Calculated properties

[HSE06 + spin-orbit coupling] Ba2Cu3P4 (Ibam): undoped electrical conductivity over relaxation time along the a axis at 300 K = 250 ×10¹⁸ per Ω m s, undoped electrical conductivity over relaxation time along the a axis at 600 K = 240 ×10¹⁸ per Ω m s, undoped electrical conductivity over relaxation time along the a axis at 900 K = 230 ×10¹⁸ per Ω m s, σb/τ (undoped, 300 K) = 120 ×10¹⁸ per Ω m s, σb/τ (undoped, 600 K) = 120 ×10¹⁸ per Ω m s, σb/τ (undoped, 900 K) = 120 ×10¹⁸ per Ω m s
[HSE06 + spin-orbit coupling] YMgIn (#189): intrinsic electrical conductivity divided by the relaxation time at 300 K = 60 ×10¹⁸ per Ω m s, intrinsic electrical conductivity divided by the relaxation time at 600 K = 60 ×10¹⁸ per Ω m s, intrinsic electrical conductivity divided by the relaxation time at 900 K = 62 ×10¹⁸ per Ω m s
[HSE06 + spin-orbit coupling] ZnSnAsP (I212121): intrinsic electrical conductivity divided by the relaxation time at 600 K = 4.8e-05 ×10¹⁸ per Ω m s, intrinsic electrical conductivity divided by the relaxation time at 900 K = 0.0037 ×10¹⁸ per Ω m s
[HSE06 + spin-orbit coupling] PdPtS₂ (#47): undoped electrical conductivity over relaxation time along the a axis at 600 K = 0.00059 ×10¹⁸ per Ω m s, undoped electrical conductivity over relaxation time along the a axis at 900 K = 0.031 ×10¹⁸ per Ω m s, σb/τ (undoped, 600 K) = 0.00035 ×10¹⁸ per Ω m s, σb/τ (undoped, 900 K) = 0.017 ×10¹⁸ per Ω m s, undoped conductivity σ along lattice vector c divided by scattering time τ at 600 K = 0.00098 ×10¹⁸ per Ω m s, undoped conductivity σ along lattice vector c divided by scattering time τ at 900 K = 0.045 ×10¹⁸ per Ω m s
[HSE06 + spin-orbit coupling] La₂AgP₂O (#12): intrinsic electrical conductivity divided by the relaxation time at 300 K = 4.4e-05 ×10¹⁸ per Ω m s, intrinsic electrical conductivity divided by the relaxation time at 600 K = 0.028 ×10¹⁸ per Ω m s, intrinsic electrical conductivity divided by the relaxation time at 900 K = 0.29 ×10¹⁸ per Ω m s
[r²SCAN + spin-orbit coupling] Ga₈As₇N (#216) (remark: The undoped crystal's own electrons and holes change the coefficient by 10 μV/K or more up to 10²⁰ per cm³ at 300 K, up to 10²⁰ at 600 K and up to 10²⁰ at 900 K, and the second set's often at heavier doping and lower temperature too. Those values, of which some even have their sign reversed, hang on the overlap, and on giving electrons and holes the same relaxation time. r2SCAN can close a real gap. HSE06 gives these bands no gap): intrinsic electrical conductivity divided by the relaxation time at 300 K = 7.6 ×10¹⁸ per Ω m s, intrinsic electrical conductivity divided by the relaxation time at 600 K = 12 ×10¹⁸ per Ω m s, intrinsic electrical conductivity divided by the relaxation time at 900 K = 17 ×10¹⁸ per Ω m s
[HSE06 + spin-orbit coupling] Sb₈Te₉ (#166): undoped electrical conductivity over relaxation time along the a axis at 300 K = 3.1 ×10¹⁸ per Ω m s, undoped electrical conductivity over relaxation time along the a axis at 600 K = 5.4 ×10¹⁸ per Ω m s, undoped electrical conductivity over relaxation time along the a axis at 900 K = 7.9 ×10¹⁸ per Ω m s
[HSE06 + spin-orbit coupling] ruthenium(III) bromide (#59): intrinsic electrical conductivity divided by the relaxation time at 600 K = 0.00044 ×10¹⁸ per Ω m s, intrinsic electrical conductivity divided by the relaxation time at 900 K = 0.023 ×10¹⁸ per Ω m s
[r²SCAN + spin-orbit coupling] BaInGeF (#129) (remark: The undoped crystal's own electrons and holes change the coefficient by 10 μV/K or more up to 10²⁰ per cm³ at 300 K, up to 10²¹ at 600 K and up to 10²¹ at 900 K, and the second set's often at heavier doping and lower temperature too. Those values, of which some even have their sign reversed, hang on the overlap, and on giving electrons and holes the same relaxation time. r2SCAN can close a real gap. HSE06 gives these bands no gap): intrinsic electrical conductivity divided by the relaxation time at 300 K = 97 ×10¹⁸ per Ω m s, intrinsic electrical conductivity divided by the relaxation time at 600 K = 110 ×10¹⁸ per Ω m s, intrinsic electrical conductivity divided by the relaxation time at 900 K = 110 ×10¹⁸ per Ω m s
[HSE06 + spin-orbit coupling] Ag₂SnTeS₂ (#44): intrinsic electrical conductivity divided by the relaxation time at 600 K = 0.00039 ×10¹⁸ per Ω m s, intrinsic electrical conductivity divided by the relaxation time at 900 K = 0.015 ×10¹⁸ per Ω m s
[HSE06 + spin-orbit coupling] bismuth sulfide (#167): intrinsic electrical conductivity divided by the relaxation time at 600 K = 0.0027 ×10¹⁸ per Ω m s, intrinsic electrical conductivity divided by the relaxation time at 900 K = 0.070 ×10¹⁸ per Ω m s
[r²SCAN + spin-orbit coupling] zinc selenide (#160): undoped electrical conductivity over relaxation time along the a axis at 900 K = 6.7e-05 ×10¹⁸ per Ω m s, undoped conductivity σ along lattice vector c divided by scattering time τ at 900 K = 7.1e-05 ×10¹⁸ per Ω m s
[r²SCAN + spin-orbit coupling] Ag₂GeTe₃ (#9) (remark: The undoped crystal's own electrons and holes change the coefficient by 10 μV/K or more up to 10¹⁹ per cm³ at 300 K, up to 10¹⁹ at 600 K and up to 10²⁰ at 900 K, and the second set's often at heavier doping and lower temperature too. Those values, of which some even have their sign reversed, hang on the gap, and on giving electrons and holes the same relaxation time. r2SCAN usually makes a gap too narrow. HSE06 gives these bands a gap of 0.27 eV): undoped electrical conductivity over relaxation time along the third principal axis at 300 K = 0.16 ×10¹⁸ per Ω m s, undoped electrical conductivity over relaxation time along the third principal axis at 600 K = 0.81 ×10¹⁸ per Ω m s, undoped electrical conductivity over relaxation time along the third principal axis at 900 K = 2.1 ×10¹⁸ per Ω m s
[r²SCAN + spin-orbit coupling] wurtzite-stannite Ag₂HgSnS₄ (remark: The undoped crystal's own electrons and holes change the coefficient by 10 μV/K or more up to 10¹⁹ per cm³ at 600 K and up to 10¹⁹ at 900 K, and the second set's often at heavier doping and lower temperature too. Those values, of which some even have their sign reversed, hang on the gap, and on giving electrons and holes the same relaxation time. r2SCAN usually makes a gap too narrow. HSE06 gives these bands a gap of 1.04 eV): undoped electrical conductivity over relaxation time along the a axis at 300 K = 0.0011 ×10¹⁸ per Ω m s, undoped electrical conductivity over relaxation time along the a axis at 600 K = 0.11 ×10¹⁸ per Ω m s, undoped electrical conductivity over relaxation time along the a axis at 900 K = 0.65 ×10¹⁸ per Ω m s, σb/τ (undoped, 300 K) = 0.00079 ×10¹⁸ per Ω m s, σb/τ (undoped, 600 K) = 0.087 ×10¹⁸ per Ω m s, σb/τ (undoped, 900 K) = 0.52 ×10¹⁸ per Ω m s
[r²SCAN + spin-orbit coupling] RbPt₂Se₃ (#166) (remark: The undoped crystal's own electrons and holes change the coefficient by 10 μV/K or more up to 10¹⁹ per cm³ at 900 K, and the second set's often at heavier doping and lower temperature too. Those values, of which some even have their sign reversed, hang on the gap, and on giving electrons and holes the same relaxation time. r2SCAN usually makes a gap too narrow. HSE06 gives these bands a gap of 1.53 eV): intrinsic electrical conductivity divided by the relaxation time at 600 K = 0.00090 ×10¹⁸ per Ω m s, intrinsic electrical conductivity divided by the relaxation time at 900 K = 0.039 ×10¹⁸ per Ω m s
[r²SCAN + spin-orbit coupling] W₂MoSe₄S₂ (#156) (remark: The undoped crystal's own electrons and holes change the coefficient by 10 μV/K or more up to 10¹⁸ per cm³ at 600 K and up to 10¹⁹ at 900 K, and the second set's often at heavier doping and lower temperature too. Those values, of which some even have their sign reversed, hang on the gap, and on giving electrons and holes the same relaxation time. r2SCAN usually makes a gap too narrow. HSE06 gives these bands a gap of 0.84 eV): intrinsic electrical conductivity divided by the relaxation time at 300 K = 1.3e-05 ×10¹⁸ per Ω m s, intrinsic electrical conductivity divided by the relaxation time at 600 K = 0.013 ×10¹⁸ per Ω m s, intrinsic electrical conductivity divided by the relaxation time at 900 K = 0.15 ×10¹⁸ per Ω m s
[HSE06 + spin-orbit coupling] Ag₃PSe₄ (#31): undoped electrical conductivity over relaxation time along the a axis at 900 K = 0.0018 ×10¹⁸ per Ω m s, σb/τ (undoped, 900 K) = 0.0013 ×10¹⁸ per Ω m s, undoped conductivity σ along lattice vector c divided by scattering time τ at 900 K = 0.0012 ×10¹⁸ per Ω m s
[r²SCAN + spin-orbit coupling] BiP₅ (#11) (remark: The undoped crystal's own electrons and holes change the coefficient by 10 μV/K or more up to 10²⁰ per cm³ at 300 K, up to 10²⁰ at 600 K and up to 10²⁰ at 900 K, and the second set's often at heavier doping and lower temperature too. Those values, of which some even have their sign reversed, hang on the overlap, and on giving electrons and holes the same relaxation time. r2SCAN can close a real gap. HSE06 gives these bands no gap): intrinsic electrical conductivity divided by the relaxation time at 300 K = 17 ×10¹⁸ per Ω m s, intrinsic electrical conductivity divided by the relaxation time at 600 K = 20 ×10¹⁸ per Ω m s, intrinsic electrical conductivity divided by the relaxation time at 900 K = 25 ×10¹⁸ per Ω m s
[r²SCAN + spin-orbit coupling] molybdenum trioxide (#129) (remark: The undoped crystal's own electrons and holes change the coefficient by 10 μV/K or more up to 10²⁰ per cm³ at 300 K, up to 10²⁰ at 600 K and up to 10²¹ at 900 K, and the second set's often at heavier doping and lower temperature too. Those values, of which some even have their sign reversed, hang on the gap, and on giving electrons and holes the same relaxation time. r2SCAN usually makes a gap too narrow. HSE06 gives these bands a gap of 0.82 eV): intrinsic electrical conductivity divided by the relaxation time at 300 K = 1.2 ×10¹⁸ per Ω m s, intrinsic electrical conductivity divided by the relaxation time at 600 K = 6.8 ×10¹⁸ per Ω m s, intrinsic electrical conductivity divided by the relaxation time at 900 K = 13 ×10¹⁸ per Ω m s
[r²SCAN + spin-orbit coupling] AuSeO3 (P-1) (remark: The undoped crystal's own electrons and holes change the coefficient by 10 μV/K or more up to 10¹⁸ per cm³ at 900 K, and the second set's often at heavier doping and lower temperature too. Those values hang on the gap, and on giving electrons and holes the same relaxation time. r2SCAN usually makes a gap too narrow. HSE06 gives these bands a gap of 2.17 eV): undoped electrical conductivity over relaxation time along the best-conducting direction at 600 K = 9.4e-05 ×10¹⁸ per Ω m s, undoped electrical conductivity over relaxation time along the best-conducting direction at 900 K = 0.0076 ×10¹⁸ per Ω m s, σ2/τ (undoped, 600 K) = 5.2e-05 ×10¹⁸ per Ω m s, σ2/τ (undoped, 900 K) = 0.0041 ×10¹⁸ per Ω m s, undoped electrical conductivity over relaxation time along the third principal axis at 600 K = 3.8e-05 ×10¹⁸ per Ω m s, undoped electrical conductivity over relaxation time along the third principal axis at 900 K = 0.0030 ×10¹⁸ per Ω m s
[r²SCAN + spin-orbit coupling] BaAlSiH (#156) (remark: The undoped crystal's own electrons and holes change the coefficient by 10 μV/K or more up to 10¹⁹ per cm³ at 900 K, and the second set's often at heavier doping and lower temperature too. Those values hang on the gap, and on giving electrons and holes the same relaxation time. r2SCAN usually makes a gap too narrow. HSE06 gives these bands a gap of 1.18 eV): intrinsic electrical conductivity divided by the relaxation time at 600 K = 0.0013 ×10¹⁸ per Ω m s, intrinsic electrical conductivity divided by the relaxation time at 900 K = 0.051 ×10¹⁸ per Ω m s
[r²SCAN + spin-orbit coupling] klockmannite copper(II) selenide (remark: The undoped crystal's own electrons and holes change the coefficient by 10 μV/K or more up to 10²¹ per cm³ at 300 K, up to 10²¹ at 600 K and up to 10²¹ at 900 K, and the second set's often at heavier doping and lower temperature too. Those values hang on the overlap, and on giving electrons and holes the same relaxation time. r2SCAN can close a real gap): intrinsic electrical conductivity divided by the relaxation time at 300 K = 220 ×10¹⁸ per Ω m s, intrinsic electrical conductivity divided by the relaxation time at 600 K = 210 ×10¹⁸ per Ω m s, intrinsic electrical conductivity divided by the relaxation time at 900 K = 210 ×10¹⁸ per Ω m s
[r²SCAN + spin-orbit coupling] orthorhombic barium disilicide (remark: The undoped crystal's own electrons and holes change the coefficient by 10 μV/K or more up to 10¹⁸ per cm³ at 900 K, and the second set's often at heavier doping and lower temperature too. Those values hang on the gap, and on giving electrons and holes the same relaxation time. r2SCAN usually makes a gap too narrow. HSE06 gives these bands a gap of 1.28 eV): undoped electrical conductivity over relaxation time along the a axis at 600 K = 0.00039 ×10¹⁸ per Ω m s, undoped electrical conductivity over relaxation time along the a axis at 900 K = 0.021 ×10¹⁸ per Ω m s, σb/τ (undoped, 600 K) = 0.00032 ×10¹⁸ per Ω m s, σb/τ (undoped, 900 K) = 0.017 ×10¹⁸ per Ω m s, undoped conductivity σ along lattice vector c divided by scattering time τ at 600 K = 0.00028 ×10¹⁸ per Ω m s, undoped conductivity σ along lattice vector c divided by scattering time τ at 900 K = 0.013 ×10¹⁸ per Ω m s
[HSE06 + spin-orbit coupling] PtGeSe (#29): intrinsic electrical conductivity divided by the relaxation time at 600 K = 0.0016 ×10¹⁸ per Ω m s, intrinsic electrical conductivity divided by the relaxation time at 900 K = 0.056 ×10¹⁸ per Ω m s